Calculations on hexagonal VB₂ with PBE yield a volume of the unit cell (3 atoms) of 23.49 Å³.